[r2SCAN] Ba2Zn5Al3 (P-4m2): reflectance at 450 nm = 55 %, reflectance at 550 nm = 59 %, reflectance at 633 nm = 56 %, reflectance at 650 nm = 56 %
[r2SCAN] monoclinic Al2In3SbSe6 (#12): formation energy = -0.5 eV atom⁻¹
[r2SCAN] hexagonal RbCdCO3F (#188): bulk modulus B_0 = 49 GPa
[r2SCAN+rVV10 shifted to the HSE06 gap] MgHg2Se2S (Cmc21): calculated blueshift of the absorption onset from the bandgap = 0.06 eV, E_onset (direct absorption, α = 10/μm) = 2.59 eV, direct absorption coefficient at 589 nm = 7.1 per μm, η_max of an ideal 0.5 μm thick solar cell (direct transitions only) = 31.2 %
[r2SCAN+U] CoPtO3 (R-3): shear modulus G = 62 GPa, modulus of elasticity in tension = 169 GPa
[r2SCAN] (111)-oriented tetragonal CdPd3 surface (#139): surface energy σ = 1.4 J m-2
[r2SCAN+rVV10] monoclinic C4H4CdCl2N6 (#15): principal EFG component V_zz at the Cd site = -1.38 ×10²¹ V/m², electric field gradient asymmetry η at the cadmium nucleus = 0.48
[r2SCAN+rVV10] triclinic zirconium(II) bromide (ZrBr2) (#2): magnetization M = 0.0 μB per atom
[r2SCAN] orthorhombic AuPdMg4La2 (#38): La 5d orbital occupancy per atom = 2.7, DOS-weighted average of E − E_F over occupied La 5d states = -1.75 eV, La 4f orbital occupancy per atom = 0.2, DOS-weighted average of E − E_F over occupied La 4f states = -1.47 eV, Pd 4d orbital occupancy per atom = 9.5, DOS-weighted average of E − E_F over occupied Pd 4d states = -3.35 eV
[r2SCAN] Sr8Sn2Ge (C2/m): minimum Sr–Ge interatomic distance = 3.28 Å, minimum Sr–Sn interatomic distance = 3.43 Å
[OFR2] orthorhombic IrCoTa2Ge2 (#26) (remark: doubtful: it includes the strain energy of another functional's geometry): enthalpy of mixing ΔH_mix from the Pnma end members TaCoGe and TaIrGe = -1.844 meV atom⁻¹
[HSE06] HfAuAg (I4mm): near-Fermi-level density of states (DOS, window half-width ≈ 0.2 eV) = 0.344 states/eV per atom, ⟨v_F⟩ = 2.388 10⁵ m/s, single-crystal elastic constant C11 = 155.4 GPa, single-crystal elastic constant C12 = 162.8 GPa, single-crystal elastic constant C13 = 104.2 GPa, single-crystal elastic constant C33 = 249.7 GPa
[PBEsol+DMFT] V2MoSi (P42/mmc): largest local d moment surviving at long times in the paramagnet = 0.150 μ_B, largest unscreened (instantaneous) d-shell local moment = 1.854 μ_B, quasiparticle mass enhancement = 1.214
[PBEsol] rhombohedral AlGa4AsSb4 (#160): bulk modulus B_0 = 54 GPa
[r2SCAN] tetragonal AlNi15Hf4 (#123): μ_0M_s = 0.012 T, spin polarization at E_F = -63 %
[r2SCAN+rVV10] monoclinic Al2FeZnTe6 (#3): formation energy = -0.4 eV atom⁻¹